Task: estimate the Boltzmann equation in r2SCAN, with Si's mass set to 72.6 result for PtSiS (Pca21) (temperature: 300, mass of: Si, mass: 72.6).
Answer: coherence fraction κ<sub>C</sub>/(κ<sub>P</sub> + κ<sub>C</sub>) at room temperature from r2SCAN BTE calculations with one element's mass modified 0.0 %, four-phonon scattering fraction for heat-carrying modes at room temperature from the Boltzmann transport equation with r2SCAN and an altered atomic mass for one element 3 % and κ-weighted median phonon MFP at room temperature with mass substitution on one element (Boltzmann transport, r2SCAN meta-GGA) 173.7 nm

Q: What does r2SCAN give for MgRhSi (Pnma)?
A: The bulk modulus B<sub>0</sub> is 138 GPa.

Task: estimate the r2SCAN result for AuInS<sub>2</sub> (R-3m) (temperature: 300).
Answer: four-phonon contribution to the total scattering rate of heat-carrying phonons at room temperature (BTE, r2SCAN) 9 % and cutoff MFP giving half of the total lattice thermal conductivity at room temperature by the BTE with the r2SCAN meta-GGA 87.7 nm

Task: estimate the r2SCAN result for Ca<sub>3</sub>GdSi<sub>8</sub> (P-4m2).
Answer: G 45.1 GPa and Young's modulus 112 GPa

Q: What does r2SCAN+rVV10 give for NiMn<sub>2</sub>P<sub>3</sub>O<sub>9</sub>F<sub>3</sub> (P2<sub>1</sub>2<sub>1</sub>2<sub>1</sub>)?
A: The largest local moment is 4.12 μB, the net magnetization is 0.00 T and the energy advantage of parallel spin alignment over the best alternative arrangement is -7 meV per magnetic atom.

Q: What does r2SCAN give for Ti (P6/mmm) (at 8 GPa) (remark: without LO-TO splitting)?
A: The highest-frequency Γ mode without LO–TO splitting is 250 cm^-1.

Q: What does r2SCAN+D3 give for Bi<sub>2</sub>PtSe<sub>2</sub> (R-3m)?
A: The atomic volume is 25.1 Å³ per atom.

Q: What does a learned potential, quasi-harmonic to first order, on a structure that the potential relaxed and DFT didn't give for Pt2AlSbO8 (Imm2)?
A: The direction-averaged linear CTE at room temperature (MLIP) is 3.1 ppm/K, the mean linear thermal expansion coefficient from 300 to 1000 K predicted by a machine-learning potential is 4.5 ppm/K, the Grüneisen γ (300 K, ML potential) is 0.84, the (∂P/∂T)_V at room temperature from a machine-learned interatomic potential is 2.25 MPa/K, the MLIP-predicted coefficient of thermal expansion α<sub>a</sub> at room temperature is 3.0 ppm/K and the coefficient of thermal expansion in the b direction at room temperature calculated with a machine learning interatomic potential is 3.7 ppm/K.